Compound	Space group	Theory	Result
Zn3Cd2Mg2O7	R3m	PBE	unit cell volume (hexagonal axes, 42 atoms) 569.7 Å³
HfCuRbSe3	Cmcm	PBE	unit cell volume 622.1 Å³; number of atoms in the cell 24
IrPr2LiO6	P21/c	PBE	unit cell volume 250.6 Å³; number of formula units Z 2
Ba2Cu3BiO6	P4/mmm	r²SCAN+rVV10	unit cell volume (12 atoms) 178.8 Å³